Simulation summary

At the DFT (r2SCAN) level, Br<sub>3</sub>Mn (space group #167) shows a calculated band gap of 0.00 eV. At the hybrid DFT (HSE06) level, BLiS<sub>2</sub> (space group #33) shows a calculated band gap of 4.39 eV. According to r²SCAN+SOC, C<sub>2</sub>SiTa (space group #156) has a calculated band gap of 0.00 eV. At the DFT-PBEsol level, ordered Sn<sub>0.5</sub>Ge<sub>0.25</sub>Si<sub>0.25</sub> (space group #24) shows a calculated band gap of 0.00 eV.